Calculated properties

vdW-DF3-opt2 gives orthorhombic HfGeTe4 (Cmc21) a total spin moment of 0.00 μB per formula unit.
r2SCAN predicts that rhombohedral Mn3AsO4F3 (R3) has a total spin moment of 0.00 μB/formula unit.
B3LYP gives monoclinic CaMnSiO5 (C2/c) a magnetic moment of 0.00 μB per formula unit.
r2SCAN gives monoclinic CrPd6Au5 (P2/m) a total spin moment of 0.00 μB/formula unit.
HSE06+D3 gives rhombohedral aluminium tribromide (R-3) a net magnetic moment of 0.00 μB per formula unit.
HSEsol gives rhombohedral IGZO (R3m) a net magnetic moment of 0.00 μB per formula unit.
r2SCAN gives ZrCr2N3 (I4/mmm) (remark: not the ground state) a net moment of 5.74 μB/formula unit.
r²SCANh gives orthorhombic Li2CdSi2Te2Se4 (Fdd2) a total magnetic moment of 0.00 μB per formula unit.